Calculated properties

Within r2SCAN+rVV10, C12H11IO4 (P-1) is found to have an elastic constant (C45) of -1.4 GPa, an elastic constant (C46) of 0.2 GPa and an elastic constant (C56) of -0.4 GPa.